Simulation summary

We ran DFT (PBEsol) on V₄N₃ [I4/mmm] and found that its volume of the conventional unit cell is 129.4 Å³ and its number of formula units Z is 2.
We ran DFT (r2SCAN) on YbNi₃ [R3̄m] and found that its cell volume (hexagonal axes, 36 atoms) is 498.6 Å³.